With r2SCAN+U, we obtain for Cr10Ba12B2O31 in C2, No. 5 a density of 5.67 g/cm3.
Calculations on LiScTe2 in P3m1 with r2SCAN+rVV10 yield a net spin moment of 0.00 μ_B/atom.
With r2SCAN+D4, we obtain for N3S4Br3 in Cmcm, No. 63 a net spin moment of 0.00 μ_B/atom.
With r2SCAN, we obtain for Lu2Ni3B6 in Cmmm a density of 8.87 g/cm3, an energy above the lowest-energy combination of other phases of -34 meV/atom, a cohesive energy E_c of 6.06 eV per atom and a D(E_F) of 0.35 per eV per atom.
Calculations on AlNbC in P4/nmm, No. 129 with PBE yield a DOS near E_F (about ±0.2 eV) of 0.455 states/eV per atom.
With r2SCAN, we obtain for lithium borohydride (LiBH4) in I-42m, No. 121 an energy above the lowest-energy combination of other phases of 26 meV/atom.
Calculations on K2OsI6 in P21/c with r2SCAN+rVV10 yield a maximum atomic magnetic moment μ_max of 1.31 μ_B, a J_s of 0.00 T and an energetic preference for ferromagnetism over the lowest-lying alternative ordering of -7.9 meV per magnetic atom.
Calculations on SnAlSbO6 in P312, No. 149 (gap: HSE06, wavelength: 589, thickness: 500) with r2SCAN with independent particles and HSE06's gap yield an independent-particle electronic dielectric constant of 3.64.